Simulation summary

With MACE-MPA-0 (machine-learned potential), we obtain for V₃Ti₃C₅N (P4/mmm, tetragonal) a volume of the conventional unit cell (12 atoms) of 113.4 Å³. Calculations on PtRhHf (P6₃/mmc, hexagonal) with HSE06 yield a volume of the unit cell of 97.40 Å³ and a number of formula units Z of 2. Calculations on Ni₄PdCo₂Mn (P4̄m2, tetragonal) with r2SCAN (remark: doubtful: the cell isn't fully relaxed) yield a cell volume V (8 atoms) of 92.78 Å³ and a volume per atom of 11.60 Å³. Calculations on SrAg2Cl4 (I422) with r2SCAN yield a volume of the conventional unit cell of 345.5 Å³ and a number of formula units Z of 2. With r2SCAN+D3(BJ), we obtain for AuCdI3 (C2/m) a conventional cell volume (Z = 4) of 697.3 Å³ and a volume per atom of 34.86 Å³. Calculations on NaPdP (P213) with r2SCAN yield a volume of the conventional unit cell (12 atoms) of 244.0 Å³. With MACE-MPA-0 (machine-learned potential), we obtain for In₃GaN₂Sb₂ (Pm, monoclinic) (remark: doubtful: it relaxed to a cell whose proportions differ from the given one's by over 8%) a unit cell volume of 190.2 Å³ and a number of formula units Z of 1. Calculations on Bi₃Ir₂NiZr₃ (Imm2, orthorhombic) with PBEsol yield a unit cell volume (18 atoms) of 384.5 Å³. With r2SCAN, we obtain for NaTlTe2 (P-4m2) a cell volume V (Z = 1) of 159.2 Å³ and a volume per atom of 39.81 Å³. With PBEsol, we obtain for Mo₂InCsO₈ (P3̄m1, trigonal) a volume of the conventional unit cell (Z = 1) of 238.2 Å³. Calculations on LiAlCo4Se8 (F-43m) with PBEsol yield a conventional cell volume of 1018 Å³, a number of formula units Z of 4 and a volume per atom of 18.18 Å³. Calculations on ZnV2O6 (Pbcn) with r2SCAN+rVV10 yield a unit cell volume (Z = 4) of 357.1 Å³. Calculations on Pt₅Mn₄ (I4/mmm, tetragonal) with r2SCAN yield a unit cell volume (Z = 2) of 271.8 Å³. Calculations on Bi3SbTe3 (P21/m) with HSE06 yield a conventional cell volume (Z = 2) of 521.3 Å³ and a volume per atom of 37.24 Å³. With PBE+U, we obtain for Ga₈Au₃Gd₃ (Immm, orthorhombic) a conventional cell volume (28 atoms) of 546.3 Å³ and a volume per atom of 19.51 Å³. With SevenNet-0+D3(BJ) (machine-learned potential), we obtain for Be₂HgCd₂Se₅ (R3m, rhombohedral) a cell volume V (hexagonal axes) of 712.4 Å³ and a number of atoms in the cell of 30. Calculations on germanium disulfide-II with PET-MAD-S 1.6 (machine-learned potential) yield a volume of the unit cell (12 atoms) of 291.7 Å³. Calculations on InGa3O6 (R3) with PBE yield a unit cell volume (hexagonal axes) of 323.4 Å³ and a number of formula units Z of 3. Calculations on MnNiV2O7 (C2) with PET-OMat-S (machine-learned potential) (remark: not the ground state) yield a volume of the unit cell of 280.5 Å³, a number of formula units Z of 2 and a volume per atom of 12.75 Å³. With r2SCAN+rVV10, we obtain for PbTi2O6 (Pbcn) a unit cell volume of 401.8 Å³ and a number of atoms in the cell of 36. With AM05, we obtain for Co₄GeSi (P4/mmm, tetragonal) a cell volume of 73.41 Å³ and a number of formula units Z of 1. With PBEsol, we obtain for Co4CuAg (P4/mmm) a unit cell volume of 69.90 Å³, a number of formula units Z of 1 and a volume per atom of 11.65 Å³. Calculations on SiCl4 (I-43m) with SevenNet-l3i5+D3(BJ) (machine-learned potential) yield a cell volume V of 333.6 Å³ and a number of formula units Z of 2. Calculations on delta1-molybdenum mononitride with r2SCAN yield a volume of the conventional unit cell of 20.23 Å³, a number of atoms in the cell of 2 and a volume per atom of 10.11 Å³. Calculations on YLaK₂O₄ (P2/m, monoclinic) with HSE06 yield a unit cell volume (Z = 1) of 138.4 Å³. Calculations on Hf3VSe8 (R-3m) with rev-vdW-DF2 yield a conventional cell volume (hexagonal axes) of 876.5 Å³ and a number of atoms in the cell of 36. With r2SCAN, we obtain for YLa₂ (Pnma, orthorhombic) a conventional cell volume of 445.6 Å³ and a number of formula units Z of 4. Calculations on Ge₇C (P3m1, trigonal) with PBEsol yield a volume of the conventional unit cell of 161.1 Å³ and a number of formula units Z of 1. With r2SCAN+U, we obtain for FeNiLaCaO₆ (Pc, monoclinic) a volume of the unit cell of 222.4 Å³, a number of atoms in the cell of 20 and a volume per atom of 11.12 Å³. Calculations on GaAs₅ (Pna2₁, orthorhombic) with r2SCAN+rVV10 yield a unit cell volume (48 atoms) of 1126 Å³ and a volume per atom of 23.46 Å³. With r2SCAN+rVV10, we obtain for Al₃SbTe₃ (P3̄m1, trigonal) a conventional cell volume (14 atoms) of 458.6 Å³. Calculations on CSi₇ (Amm2, orthorhombic) with LDA yield a unit cell volume (16 atoms) of 269.7 Å³.